{"formula": "Mn3W2Si", "sg": "P6_3/mmc, No. 194", "xc": "r2SCAN + spin-orbit coupling", "orbital moments (spins along a, W) [μB]": -0.005}
{"formula": "half-Heusler BiNiY", "sg": "F-43m, No. 216", "case": "holes", "xc": "r2SCAN + spin-orbit coupling", "remark": "The undoped crystal's own electrons and holes change the coefficient by 10 μV/K or more up to 10¹⁸ per cm³ at 300 K, up to 10¹⁹ at 600 K and up to 10²⁰ at 900 K, and the second set's often at heavier doping and lower temperature too. Those values, of which some even have their sign reversed, hang on the gap, and on giving electrons and holes the same relaxation time. HSE06 gives these bands a gap of 0.17 eV", "highest power factor over relaxation time (300 K) [×10¹⁰ W/(m K² s)]": 5.5, "highest power factor over relaxation time (600 K) [×10¹⁰ W/(m K² s)]": 15, "highest power factor over relaxation time (900 K) [×10¹⁰ W/(m K² s)]": 27}
{"formula": "Pb2BaCs3Br9", "sg": "P-3m1, No. 164", "xc": "r2SCAN+rVV10", "mean Bader basin volume (Cs) [Å³]": 44.1, "mean Bader basin volume (Ba) [Å³]": 27.7, "mean Bader basin volume (Pb) [Å³]": 23.9, "mean Bader basin volume (Br) [Å³]": 44.8}
{"formula": "Rh2CoO4", "sg": "Fd-3m, No. 227", "case": "at a temperature of 600 K", "xc": "r2SCAN+U", "frequency below which heat is carried (50%) [cm-1]": 89, "frequency below which heat is carried (90%) [cm-1]": 201}